crystal	space group	functional	result
CdCu$_{2}$I$_{4}$	I$\bar{4}$2m	MACE-MPA-0+D3(BJ) (machine-learned potential)	unit-cell volume (Z = 2) 446.8 Å³; volume per atom 31.91 Å³
TaSSe	P3m1	optB88-vdW	unit-cell volume 63.68 Å³; number of formula units Z 1
FeSi-type RuSi	-	CHGNet 0.3.0+D3(BJ) (machine-learned potential)	unit-cell volume 100.4 Å³; number of formula units Z 4
BaLaSr$_{2}$Zn	Cmcm	DFT (PBEsol)	unit-cell volume (Z = 4) 809.2 Å³
Cs$_{2}$PdF$_{6}$	Fm$\bar{3}$m	r2SCAN meta-GGA	unit-cell volume 731.2 Å³; number of formula units Z 4
Rb$_{2}$LiScF$_{6}$	Fm$\bar{3}$m	HSE06 hybrid DFT	unit-cell volume (Z = 4) 590.0 Å³
CuAlBr$_{4}$	Cmmm	PBE+D3(BJ)	unit-cell volume 295.3 Å³; number of formula units Z 2; volume per atom 24.61 Å³
Zr$_{4}$Ge$_{3}$Sn	P3m1	DFT (PBEsol)	unit-cell volume 170.6 Å³; number of formula units Z 1
ScSiSe$_{3}$	R$\bar{3}$	r²SCAN+rVV10	unit-cell volume (hexagonal axes) 730.2 Å³; number of atoms in the cell 30; volume per atom 24.34 Å³
Y5Pb3	P63/mcm	r²SCAN0	unit-cell volume (Z = 2) 467.0 Å³; volume per atom 29.19 Å³
KHg(CO3)F	P-6	r2SCAN meta-GGA	unit-cell volume 107.0 Å³; number of atoms in the cell 7; volume per atom 15.29 Å³
Ag3Al	P-6m2	r2SCAN meta-GGA	unit-cell volume (4 atoms) 67.09 Å³